We ran HSE06 + spin-orbit coupling on conduction electrons in Ba₂Y₂O₅ (No. 12) and found that its 900 K Seebeck coefficient when doped to 1e+18 carriers per cubic centimeter is -654 μV/K, its 900 K Seebeck coefficient when doped to 1e+19 carriers per cubic centimeter is -456 μV/K, its 900 K Seebeck coefficient when doped to 1e+20 carriers per cubic centimeter is -262 μV/K and its 900 K Seebeck coefficient when doped to 1e+21 carriers per cubic centimeter is -100 μV/K.
We ran r²SCAN on Y₄AgAuMg₂ (No. 123) ((1,1) superlattice) and found that its calculated energy gap is 0.0 eV.
When HfZrMn₄ (No. 186) is calculated with r²SCAN (remark: metallic, and in good metals electrons carry most of the heat), the Pugh's ductility index (B/G) is 1.04, the longitudinal sound velocity vL is 4.92 km/s, the transverse sound velocity is 3.19 km/s, the average elastic wave velocity vm is 3.50 km/s, the Debye temperature θD is 412 K and the minimum lattice thermal conductivity κ_min is 0.98 W/(m K).
We ran optB88-vdW on CsBiGeS₄ (No. 14) and found that its enthalpy of formation is -0.7 eV atom⁻¹.
When CsTlGa₂I₈ (No. 147) is calculated with r²SCAN+rVV10, the E_hull is 24 meV per atom, the cohesive energy per atom is 2.56 eV atom⁻¹, the ρ is 4.66 g/cc and the formation energy with SOC is -0.798 eV atom⁻¹.
When NH₄FeBr₃ (No. 1) is calculated with r²SCAN+U+rVV10, the band gap pressure coefficient is -35.8 meV/GPa, the calculated slope of Eg versus the natural logarithm of volume is 0.65 eV, the calculated V(∂Eg^dir/∂V) is 0.65 eV, the relative change in magnetic moment per unit volumetric strain, (dM/M)/(dV/V) is 0.04 and the bulk modulus under hydrostatic loading is 18.1 GPa.
We ran r²SCAN on Pb₃O(OH)₂I₂ (No. 12) and found that its elastic constant C46 is -0.9 GPa.
We ran r²SCAN on a 2D sheet of Mn₂Ga₂Se₅ (remark: not the ground state) and found that its ionization energy is 4.1 eV.